First-principles data

TiSiC2 (space group P3m1) by r2SCAN -> cell volume V (8 atoms) 93.45 Å³, volume per atom 11.68 Å³
intermetallic SrMnPbBi (space group I4/mmm) by PBEsol (remark: not the ground state) -> cell volume V (Z = 4) 456.6 Å³, volume per atom 28.53 Å³
LaNiSiN (space group P4/nmm) by PBEsol -> cell volume V 119.2 Å³, number of atoms in the cell 8
PdPt₂AgO₆ (palladium platinum silver oxide) (space group Cmmm) by r2SCAN -> cell volume V 234.4 Å³, number of formula units Z 2, volume per atom 11.72 Å³
C15 MgZn₂ (space group Fd3̄m) by vdW-DF -> cell volume V 406.0 Å³, number of formula units Z 8
CuInSTe (space group I2₁2₁2₁) by PET-OMat-S (machine-learned potential) -> cell volume V 418.8 Å³, number of formula units Z 4, volume per atom 26.17 Å³
intermetallic TaFeRu₂ (space group Fm3̄m) by PBE -> cell volume V 235.5 Å³, number of formula units Z 4, volume per atom 14.72 Å³
D022 TaAl₃ (space group I4/mmm) by EAM (force field) -> cell volume V 134.7 Å³, number of formula units Z 2, volume per atom 16.84 Å³
HfTa₂O₃(PO₄)₂F₂ (space group P2₁) by r2SCAN+rVV10 -> cell volume V 523.8 Å³, number of formula units Z 2, volume per atom 14.55 Å³
K2Cr4O9 (space group P42/m) by PBE+U -> cell volume V (30 atoms) 482.4 Å³, volume per atom 16.08 Å³
BeZnGe₂N₄ (space group I4̄) by r2SCAN -> cell volume V 164.4 Å³, number of formula units Z 2
Cs₂ClBr (space group P4/mmm) by LDA -> cell volume V 135.2 Å³, number of formula units Z 1
intermetallic NbCuAl (space group I4mm) by r2SCAN -> cell volume V 88.15 Å³, number of atoms in the cell 6
MnPtF₆ (manganese platinum fluoride) (space group R3̄) by PBE -> cell volume V (hexagonal axes) 351.4 Å³, number of formula units Z 3
D019 Ti₃In (space group P6₃/mmc) by r2SCAN+SOC -> cell volume V (8 atoms) 143.7 Å³
SrTeF6 (space group C2/m) by r2SCAN -> cell volume V 361.1 Å³, number of atoms in the cell 16
Cu₂GeSe₂S (space group Cmc2₁) by r2SCAN -> cell volume V 489.6 Å³, number of atoms in the cell 24, volume per atom 20.40 Å³
intermetallic Au₂Pb₅ (space group R3̄m) by WC -> cell volume V (hexagonal axes, 21 atoms) 607.9 Å³
Ti2GaO (space group P63/mmc) by r2SCAN -> cell volume V 101.7 Å³, number of atoms in the cell 8, volume per atom 12.71 Å³
intermetallic CoPd₂Ni (space group Cmmm) by EAM (force field) -> cell volume V 210.5 Å³, number of formula units Z 4
AgMoO3 (space group Pm-3m) by r2SCAN -> cell volume V (5 atoms) 58.91 Å³
MnPd5 (space group Cmmm) by HSE06 -> cell volume V (Z = 2) 180.4 Å³
A-type Sc₂O₃ by PBE -> cell volume V 56.08 Å³, number of formula units Z 1
BaThO₃ (barium thorium oxide) (space group R3c) by HSE06 -> cell volume V (hexagonal axes) 548.4 Å³, number of formula units Z 6